DFT results

- PX-phase lead titanate: G0W0 from r²SCAN complexity factor of the holes by G0W0 1.0, hole mass by G0W0, in the lightest direction 1.19 mₑ, hole mass by G0W0, in the heaviest direction 2.17 mₑ, assured complexity factor of the holes by G0W0 1.0, assured density-of-states mass of the holes by G0W0 1.37 mₑ